{"formula": "Ni2Al", "sg": "Cmc21", "xc": "rMS-RPBEl", "unit cell volume (12 atoms) [Å³]": 141.1}
{"formula": "Na3HgF6", "sg": "R3", "xc": "r2SCAN+SOC", "volume of the conventional unit cell (hexagonal axes) [Å³]": 427.3, "number of formula units Z": 3}
{"formula": "magnesium mercury telluride (MgHg4Te5)", "sg": "I-4m2, tetragonal", "xc": "r2SCAN", "unit cell volume [Å³]": 701.0, "number of formula units Z": 2, "volume per atom [Å³]": 35.05}
{"formula": "intermetallic CaLaIr", "sg": "P3m1, trigonal", "xc": "PBEsol", "unit cell volume [Å³]": 94.99, "number of atoms in the cell": 3}